SrYAgTe2Se (space group Cmcm), electrons by r2SCAN + spin-orbit coupling (remark: The undoped crystal's own electrons and holes change the coefficient by 10 μV/K or more up to 10¹⁸ per cm³ at 900 K, and the second set's often at heavier doping and lower temperature too. Those values hang on the gap, and on giving electrons and holes the same relaxation time. r2SCAN usually makes a gap too narrow. HSE06 gives these bands a gap of 1.37 eV) -> (S²σ/τ)_max at T = 300 K 3.7 ×10¹⁰ W/(m K² s), (S²σ/τ)_max at T = 600 K 12 ×10¹⁰ W/(m K² s), (S²σ/τ)_max at T = 900 K 22 ×10¹⁰ W/(m K² s)
hexagonal Ti3Al intermetallic (space group No. 194), shear strain of +3.6% between the [1-100] and [0001] directions by PBEsol -> strain-induced change in total energy 4.107 meV atom⁻¹, shear stress 2.273 GPa
orthorhombic TaNb2Mo intermetallic (space group No. 71), in the HfNb2Mo lattice by HSE06 -> theoretical band gap E_g 0.00 eV
monoclinic La4FeZn intermetallic (space group No. 15) by r²SCAN -> saturation magnetization 0.056 T, spin polarization of the density of states at the Fermi level -13 %